Computed values

At the HSE06+SOC level, BiSbTe3 (R3m) shows a undoped conductivity over relaxation time (a, 300 K) of 0.63 ×10¹⁸ per Ω m s, a undoped conductivity over relaxation time (a, 600 K) of 3.7 ×10¹⁸ per Ω m s, a undoped conductivity over relaxation time (a, 900 K) of 8.4 ×10¹⁸ per Ω m s, a undoped conductivity over relaxation time (c, 300 K) of 0.17 ×10¹⁸ per Ω m s, a undoped conductivity over relaxation time (c, 600 K) of 1.0 ×10¹⁸ per Ω m s and a undoped conductivity over relaxation time (c, 900 K) of 2.4 ×10¹⁸ per Ω m s.

According to HSE06+SOC, Sr3Ge2N2 (P2_1/m) has a undoped conductivity over relaxation time (third, 300 K) of 5.2 ×10¹⁸ per Ω m s, a undoped conductivity over relaxation time (third, 600 K) of 5.2 ×10¹⁸ per Ω m s and a undoped conductivity over relaxation time (third, 900 K) of 5.3 ×10¹⁸ per Ω m s.

According to r²SCAN+SOC, ZnGeAs2 (P-4m2) (remark: The undoped crystal's own electrons and holes change the coefficient by 10 μV/K or more up to 10²⁰ per cm³ at 300 K, up to 10²⁰ at 600 K and up to 10²⁰ at 900 K, and the second set's often at heavier doping and lower temperature too. Those values, of which some even have their sign reversed, hang on the overlap, and on giving electrons and holes the same relaxation time. r2SCAN can close a real gap) has a undoped conductivity over relaxation time (300 K) of 9.3 ×10¹⁸ per Ω m s, a undoped conductivity over relaxation time (600 K) of 12 ×10¹⁸ per Ω m s and a undoped conductivity over relaxation time (900 K) of 16 ×10¹⁸ per Ω m s.

According to HSE06+SOC, AgCuTiTe3 (C2/m) has a undoped conductivity over relaxation time (third, 300 K) of 0.00033 ×10¹⁸ per Ω m s, a undoped conductivity over relaxation time (third, 600 K) of 0.068 ×10¹⁸ per Ω m s and a undoped conductivity over relaxation time (third, 900 K) of 0.47 ×10¹⁸ per Ω m s.

According to HSE06+SOC, Ag3SnP7 (P2_1/m) has a undoped conductivity over relaxation time (600 K) of 0.00020 ×10¹⁸ per Ω m s and a undoped conductivity over relaxation time (900 K) of 0.013 ×10¹⁸ per Ω m s.

According to HSE06+SOC, ordered Ba1.5Ca0.5Ge (Ibam) has a undoped conductivity over relaxation time (300 K) of 0.0017 ×10¹⁸ per Ω m s, a undoped conductivity over relaxation time (600 K) of 0.12 ×10¹⁸ per Ω m s and a undoped conductivity over relaxation time (900 K) of 0.63 ×10¹⁸ per Ω m s.

According to HSE06+SOC, CaBe2As2 (P-3m1) has a undoped conductivity over relaxation time (600 K) of 0.00013 ×10¹⁸ per Ω m s and a undoped conductivity over relaxation time (900 K) of 0.0098 ×10¹⁸ per Ω m s.

According to HSE06+SOC, cubic NiAs2 has a undoped conductivity over relaxation time (300 K) of 120 ×10¹⁸ per Ω m s, a undoped conductivity over relaxation time (600 K) of 130 ×10¹⁸ per Ω m s and a undoped conductivity over relaxation time (900 K) of 140 ×10¹⁸ per Ω m s.

At the r²SCAN+SOC level, WS2 (P-6m2) (remark: The undoped crystal's own electrons and holes change the coefficient by 10 μV/K or more up to 10¹⁸ per cm³ at 900 K, and the second set's often at heavier doping and lower temperature too. Those values hang on the gap, and on giving electrons and holes the same relaxation time. r2SCAN usually makes a gap too narrow. HSE06 gives these bands a gap of 1.59 eV) shows a undoped conductivity over relaxation time (600 K) of 7.7e-05 ×10¹⁸ per Ω m s and a undoped conductivity over relaxation time (900 K) of 0.0065 ×10¹⁸ per Ω m s.

According to HSE06+SOC, PbSnTe2 (R3m) has a undoped conductivity over relaxation time (600 K) of 1.6 ×10¹⁸ per Ω m s and a undoped conductivity over relaxation time (900 K) of 5.0 ×10¹⁸ per Ω m s.

According to HSE06+SOC, CaAgSb (Pnma) has a undoped conductivity over relaxation time (300 K) of 0.0029 ×10¹⁸ per Ω m s, a undoped conductivity over relaxation time (600 K) of 0.18 ×10¹⁸ per Ω m s and a undoped conductivity over relaxation time (900 K) of 0.87 ×10¹⁸ per Ω m s.

According to HSE06+SOC, InGa3As4 (P-43m) has a undoped conductivity over relaxation time (600 K) of 0.00055 ×10¹⁸ per Ω m s and a undoped conductivity over relaxation time (900 K) of 0.018 ×10¹⁸ per Ω m s.

According to HSE06+SOC, As2Se2S (C2/m) has a undoped conductivity over relaxation time (best conducting, 600 K) of 0.00055 ×10¹⁸ per Ω m s, a undoped conductivity over relaxation time (best conducting, 900 K) of 0.034 ×10¹⁸ per Ω m s, a undoped conductivity over relaxation time (second, 600 K) of 0.00029 ×10¹⁸ per Ω m s, a undoped conductivity over relaxation time (second, 900 K) of 0.015 ×10¹⁸ per Ω m s, a undoped conductivity over relaxation time (third, 600 K) of 3.8e-05 ×10¹⁸ per Ω m s and a undoped conductivity over relaxation time (third, 900 K) of 0.0026 ×10¹⁸ per Ω m s.

At the HSE06+SOC level, Cu2CdSiTe2S2 (C2) shows a undoped conductivity over relaxation time (900 K) of 0.00026 ×10¹⁸ per Ω m s.

According to HSE06+SOC, Cu2ZrSeS2 (C2/m) has a undoped conductivity over relaxation time (600 K) of 3.1e-05 ×10¹⁸ per Ω m s and a undoped conductivity over relaxation time (900 K) of 0.0031 ×10¹⁸ per Ω m s.

At the r²SCAN+SOC level, BiInSe3 (R3m) (remark: The undoped crystal's own electrons and holes change the coefficient by 10 μV/K or more up to 10¹⁸ per cm³ at 600 K and up to 10¹⁹ at 900 K, and the second set's often at heavier doping and lower temperature too. Those values hang on the gap, and on giving electrons and holes the same relaxation time. r2SCAN usually makes a gap too narrow. HSE06 gives these bands a gap of 0.64 eV) shows a undoped conductivity over relaxation time (a, 300 K) of 5.1e-05 ×10¹⁸ per Ω m s, a undoped conductivity over relaxation time (a, 600 K) of 0.021 ×10¹⁸ per Ω m s, a undoped conductivity over relaxation time (a, 900 K) of 0.22 ×10¹⁸ per Ω m s, a undoped conductivity over relaxation time (c, 300 K) of 5.7e-05 ×10¹⁸ per Ω m s, a undoped conductivity over relaxation time (c, 600 K) of 0.018 ×10¹⁸ per Ω m s and a undoped conductivity over relaxation time (c, 900 K) of 0.16 ×10¹⁸ per Ω m s.

At the r²SCAN+SOC level, Cu2Ga2Te3S (C2) (remark: The undoped crystal's own electrons and holes change the coefficient by 10 μV/K or more up to 10¹⁸ per cm³ at 900 K, and the second set's often at heavier doping and lower temperature too. Those values hang on the gap, and on giving electrons and holes the same relaxation time. r2SCAN usually makes a gap too narrow. HSE06 gives these bands a gap of 1.36 eV) shows a undoped conductivity over relaxation time (best conducting, 600 K) of 0.0025 ×10¹⁸ per Ω m s, a undoped conductivity over relaxation time (best conducting, 900 K) of 0.060 ×10¹⁸ per Ω m s, a undoped conductivity over relaxation time (second, 600 K) of 0.0022 ×10¹⁸ per Ω m s, a undoped conductivity over relaxation time (second, 900 K) of 0.052 ×10¹⁸ per Ω m s, a undoped conductivity over relaxation time (third, 600 K) of 0.0021 ×10¹⁸ per Ω m s and a undoped conductivity over relaxation time (third, 900 K) of 0.047 ×10¹⁸ per Ω m s.

According to r²SCAN+SOC, LuIr3B2 (P6/mmm) (remark: The undoped crystal's own electrons and holes change the coefficient by 10 μV/K or more up to 10²¹ per cm³ at 300 K, up to 10²¹ at 600 K and up to 10²¹ at 900 K, and the second set's often at heavier doping and lower temperature too. Those values, of which some even have their sign reversed, hang on the overlap, and on giving electrons and holes the same relaxation time. r2SCAN can close a real gap) has a undoped conductivity over relaxation time (300 K) of 330 ×10¹⁸ per Ω m s, a undoped conductivity over relaxation time (600 K) of 340 ×10¹⁸ per Ω m s and a undoped conductivity over relaxation time (900 K) of 340 ×10¹⁸ per Ω m s.

According to HSE06+SOC, CaYCuTe2Se (Cmcm) has a undoped conductivity over relaxation time (a, 600 K) of 0.00024 ×10¹⁸ per Ω m s, a undoped conductivity over relaxation time (a, 900 K) of 0.012 ×10¹⁸ per Ω m s, a undoped conductivity over relaxation time (b, 600 K) of 0.00013 ×10¹⁸ per Ω m s, a undoped conductivity over relaxation time (b, 900 K) of 0.0067 ×10¹⁸ per Ω m s, a undoped conductivity over relaxation time (c, 600 K) of 0.00014 ×10¹⁸ per Ω m s and a undoped conductivity over relaxation time (c, 900 K) of 0.0057 ×10¹⁸ per Ω m s.

At the HSE06+SOC level, TlBiTe2 (R-3m) shows a undoped conductivity over relaxation time (a, 300 K) of 0.64 ×10¹⁸ per Ω m s, a undoped conductivity over relaxation time (a, 600 K) of 3.2 ×10¹⁸ per Ω m s, a undoped conductivity over relaxation time (a, 900 K) of 7.7 ×10¹⁸ per Ω m s, a undoped conductivity over relaxation time (c, 300 K) of 0.32 ×10¹⁸ per Ω m s, a undoped conductivity over relaxation time (c, 600 K) of 2.0 ×10¹⁸ per Ω m s and a undoped conductivity over relaxation time (c, 900 K) of 5.0 ×10¹⁸ per Ω m s.

According to HSE06+SOC, AgZnInTe3 (Cm) has a undoped conductivity over relaxation time (600 K) of 0.00054 ×10¹⁸ per Ω m s and a undoped conductivity over relaxation time (900 K) of 0.017 ×10¹⁸ per Ω m s.

At the r²SCAN+SOC level, GaAl2P3 (Cc) shows a undoped conductivity over relaxation time (900 K) of 9.9e-05 ×10¹⁸ per Ω m s.

At the HSE06+SOC level, Ba2SrCaTe4 (P2/m) shows a undoped conductivity over relaxation time (best conducting, 900 K) of 3.9e-05 ×10¹⁸ per Ω m s, a undoped conductivity over relaxation time (second, 900 K) of 3.7e-05 ×10¹⁸ per Ω m s and a undoped conductivity over relaxation time (third, 900 K) of 3.7e-05 ×10¹⁸ per Ω m s.

At the HSE06+SOC level, CaPdBN (P4/nmm) shows a undoped conductivity over relaxation time (300 K) of 5.3 ×10¹⁸ per Ω m s, a undoped conductivity over relaxation time (600 K) of 15 ×10¹⁸ per Ω m s and a undoped conductivity over relaxation time (900 K) of 29 ×10¹⁸ per Ω m s.